DFT-r2SCAN predicts that Fe2NdGe2 (space group I4/mmm) has a closest Fe–Ge contact distance of 2.47 Å and a closest Nd–Ge contact distance of 3.11 Å.
r²SCAN+rVV10 gives C5H10F2N2 (space group C2/c) an elastic stiffness constant C44 of 6.0 GPa, an elastic stiffness constant C55 of 6.1 GPa, an elastic stiffness constant C66 of 6.3 GPa, an elastic stiffness constant C15 of 0.0 GPa, an elastic stiffness constant C25 of 2.0 GPa and an elastic stiffness constant C35 of -0.1 GPa.
DFT-HSE06 predicts that RhIr7 (space group Fm-3m) (remark: doubtful: it includes the strain energy of another functional's geometry) has an enthalpy of formation of 0.0 eV per atom.
r²SCAN + spin-orbit coupling gives SnFe4Nb (space group F-43m) a spin-only magnetisation of 1.23 T.